Calculated properties

[LDA] IrNb in No. 123 (remark: without LO-TO splitting): highest-frequency Γ mode without LO–TO splitting = 210 cm-1
[LAK] SnTaV in No. 74: average volume per atom = 18.1 Å3/atom
[r2SCAN] Ag2Au5Cu4 in No. 12: average volume per atom = 15.4 Å3/atom
[r²SCAN + spin-orbit coupling] BiInTe2 in No. 160 (remark: The undoped crystal's own electrons and holes change the coefficient by 10 μV/K or more up to 10²⁰ per cm³ at 300 K, up to 10²⁰ at 600 K and up to 10²⁰ at 900 K, and the second set's often at heavier doping and lower temperature too. Those values hang on the overlap, and on giving electrons and holes the same relaxation time. r2SCAN can close a real gap. HSE06 gives these bands no gap): Seebeck coefficient at zero doping and T = 300 K = 10 μV K⁻¹, Seebeck coefficient at zero doping and T = 600 K = 17 μV K⁻¹, Seebeck coefficient at zero doping and T = 900 K = 13 μV K⁻¹
[HSE06 + spin-orbit coupling] AgBi2InS5 in Cmc21, holes: Seebeck coefficient S at T = 600 K and doping concentration 1e+18 cm⁻³ = 644 μV K⁻¹, Seebeck coefficient S at T = 600 K and doping concentration 1e+19 cm⁻³ = 446 μV K⁻¹, Seebeck coefficient S at T = 600 K and doping concentration 1e+20 cm⁻³ = 254 μV K⁻¹, Seebeck coefficient S at T = 600 K and doping concentration 1e+21 cm⁻³ = 82 μV K⁻¹
[r2SCAN] CuNiRuSi in No. 216: ε_2^inter(3 eV) = 13, ε_2^inter(5 eV) = 6.5
[a learned potential, Reuss's bound at 300 K, on a structure that the potential relaxed and DFT didn't] CuSn in No. 194: MLFF Reuss bound on the bulk modulus at T = 300 K = 83.0 GPa
[GFN1-xTB (tight binding)] zinc-blende gallium(III) arsenide, uniaxially strained by +4.5% along [001]: energy relative to the unstrained structure = 8.750 meV/atom, axial stress under uniaxial loading (tensile positive) = 2.706 GPa
[PET-OMAD-S (machine-learned potential)] ordered AlAs0.5Sb0.5 in No. 160 (remark: without LO-TO splitting): highest-frequency Γ mode without LO–TO splitting = 350 cm-1
[r²SCAN+SOC] Al7P4SbAs2 in P1: E_form = -0.62 eV per atom
[r2SCAN] Ba9In4N in No. 87: average volume per atom = 42.3 Å3/atom
[r²SCAN+D3(BJ)] AlBr3Cs2F3Na in No. 42: hole conductivity effective mass (directional harmonic mean) = 1.017 m0, largest normal-mode wavenumber at the simulation cell's Brillouin-zone center = 770.3 cm-1
[PET-OMAD-S (machine-learned potential)] BaN2Sn in No. 122: E_form = -0.38 eV per atom
[r2SCAN] La7Ni16 in No. 121: absorption cross section per unit volume of a small sphere in water from 400 to 700 nm = 12 μm²/μm³, absorption cross section per unit volume of a small sphere in water from 700 to 1350 nm = 4.1 μm²/μm³
[HSE06] LaTaO4 in Cmc21, interstitial Ta (remark: The perfect crystal gains by a distortion that a defect or a carrier set off in another calculation, so it is probably unstable at 0 K, and these numbers are for the undistorted form): ε(4+/5+) − E_v = 4.21 eV, E_c − ε(4+/5+) = 0.76 eV, ε(2+/4+) − E_v = 4.32 eV, E_c − ε(2+/4+) = 0.64 eV, ε(1+/2+) − E_v = 4.39 eV, E_c − ε(1+/2+) = 0.57 eV
[r2SCAN] Ir7La2 in No. 194: Fermi-level DOS including spin-orbit effects = 0.93 per eV per atom, cohesive energy per atom with spin-orbit coupling (SOC) = 6.34 eV per atom